First-principles data

La2NiO6Ru in P21/c by r²SCAN => density 7.20 g/cm³, E<sub>coh</sub> per atom 6.08 eV atom⁻¹
ScGa<sub>7</sub>Al<sub>2</sub>O<sub>15</sub> in R-3, no. 148 by r²SCAN => density 5.70 g/cm³, energy above the lowest-energy combination of other phases 36 meV atom⁻¹, E<sub>coh</sub> per atom 5.39 eV atom⁻¹